At the r²SCAN-L level, Cd5PbSe4Te2 in P3m1 shows a cell volume V of 395.1 Å³ and a number of formula units Z of 1. At the r²SCAN+rVV10 level, orthorhombic NiCs$_2$Sb$_2$ in Cmcm shows a volume of the conventional unit cell of 729.8 Å³ and a number of formula units Z of 4.